crystal & symmetry & system & functional & remark & result \\
\hline
Be$_2$Ge$_2$As$_3$P & C2 & O on the P site & r²SCAN with HSE06 band edges & - & E$_{ZPL}$ (electron capture, initial charge 0) 0.67 eV; reorganization energy for electron capture by the q = 0 defect 0.41 eV; mean phonon energy ħω for electron capture at q = 0 27 meV; classical activation energy for non-radiative electron capture by a centre of charge 0 0.04 eV \\
CdMgSi$_2$P$_4$ & I-4 & Si monovacancy, Wyckoff 2d, x = 0, y = 0.5, z = 0.75 & r²SCAN with HSE06 band edges & further charges may be stable & E$_{ZPL}$ (electron capture, initial charge +1) 1.19 eV; reorganization energy for electron capture by the q = +1 defect 0.58 eV; mean phonon energy ħω for electron capture at q = +1 26 meV; lower-bound Huang-Rhys factor for capture of an electron by the defect with charge +1 22.7; classical activation energy for non-radiative electron capture by a centre of charge +1 0.16 eV; PL peak position for radiative electron capture by the +1 charge state 0.60 eV \\
monoclinic NbAlO$_4$ & - & H interstitial defect & r²SCAN with HSE06 band edges & - & zero-phonon line energy E$_{ZPL}$ for capture of a hole by the defect with charge 0 3.68 eV; d$_{FC}$ (hole capture, initial charge state 0) 0.91 eV; ⟨ħω⟩ (h⁺ capture, initial q = 0) 90 meV; HR factor S, lower limit (h⁺ capture, charge state 0) 10.1; classical activation barrier to radiationless hole capture at a centre of charge 0 2.11 eV; luminescence peak if a centre of charge 0 captures a hole radiatively 2.77 eV \\
cubic BaSnO3 & Pm-3m & Ba vacancy & r²SCAN with HSE06 band edges & - & E$_{ZPL}$ (electron capture, initial charge -1) 1.74 eV; reorganization energy for electron capture by the q = -1 defect 0.91 eV; mean phonon energy ħω for electron capture at q = -1 47 meV; lower-bound Huang-Rhys factor for capture of an electron by the defect with charge -1 19.2; classical activation energy for non-radiative electron capture by a centre of charge -1 0.19 eV; PL peak position for radiative electron capture by the -1 charge state 0.83 eV \\